We ran PBEsol on Be4OsGe (beryllium osmium germanide) (space group F-43m) and found that its ΔEf is -0.20 eV per atom.

When Li2VO2(PO4) (space group Pna21) (at 300 K) is calculated with r2SCAN, the 50% quantile of the κL-weighted phonon frequency distribution for a 100 nm grain size is 75 1/cm and the 90% quantile of the κL-weighted phonon frequency distribution for a 100 nm grain size is 180 1/cm.

When CaMn(HAsO4)2·2H2O (space group P-1) is calculated with r²SCAN+U+rVV10, the magnetization M is 0.00 μ_B/atom.

We ran HSE06 + spin-orbit coupling on BaIn2P2 (barium indium phosphide) (space group P21/m) and found that its 600 K conductivity-to-relaxation-time ratio (undoped) is 0.00049 ×10¹⁸ per Ω m s and its 900 K conductivity-to-relaxation-time ratio (undoped) is 0.018 ×10¹⁸ per Ω m s.

We ran HSE06 on ThTeF2 (space group Pmmn) (-2.4% uniaxial deformation along [001]) and found that its computed energy band gap is 2.17 eV.

We ran r²SCAN+rVV10 shifted to the HSE06 gap on AuCN (space group P6mm) and found that its refractive index perpendicular to the c axis at 589 nm is 3.28 and its refractive index nc at 589 nm is 2.68.

When Ba2Ag5BiS6 (barium silver bismuth sulfide) (space group C2/m) is calculated with rev-vdW-DF2 (remark: doubtful: it includes the strain energy of another functional's geometry), the ΔEf is -0.84 eV per atom.

When Ba3MoN4 (space group Pbca) is calculated with r²SCAN shifted to the HSE06 gap, the zero-frequency electronic refractive index is 2.34, the high-frequency dielectric constant is 5.49, the refractive index at 589 nm is 2.49, the long-wavelength birefringence is 0.055, the birefringence (λ = 589 nm) is 0.067 and the constringence is 11.

We ran r2SCAN on Cu2HgCl4 (copper mercury chloride) (space group P-42m) and found that its electron band mass is 0.37 m0.

When BaGeP (space group P21/m) is calculated with r²SCAN+rVV10, the ΔEf is -0.83 eV per atom.

We ran PBEsol on Al4Te3Se3 (space group Cm) and found that its computed lowest direct band-gap energy E_dir is 2.171 eV.

When Nd4O4Se3 (space group Amm2) is calculated with r²SCAN + spin-orbit coupling, the 900 K conductivity-to-relaxation-time ratio (undoped) is 0.00047 ×10¹⁸ per Ω m s.